DFT results

CsAgCuTaTe4 (Ama2) by r²SCAN => unit cell volume 1131 Å³, number of formula units Z 4
GeTiO4 (Cmmm) by PBE => unit cell volume (Z = 2) 123.0 Å³
Zr2OsCo (R-3m) by PBEsol (remark: not the ground state) => unit cell volume (hexagonal axes) 197.9 Å³, number of atoms in the cell 12
BNH3F3 (Pbca) by r2SCAN+rVV10 => unit cell volume 553.6 Å³, number of atoms in the cell 64